DFT results

When Co5 Fe1 Pt12 (space group Cmmm) is calculated with DFT-r2SCAN, the magnitude of m$_{s}$(Fe) with SOC is 3.41 μB, the magnitude of m$_{s}$(Co) with SOC is 2.23 μB, the magnitude of m$_{s}$(Pt) with SOC is 0.29 μB and the total spin moment (SOC included) is 17.33 μB per formula unit. When Mn1 S8 Ta1 Tl6 (space group P$\bar{4}$3m) is calculated with r²SCAN+rVV10, the magnitude of m$_{s}$(Mn) with SOC is 1.89 μB and the total spin moment (SOC included) is 1.99 μB per formula unit.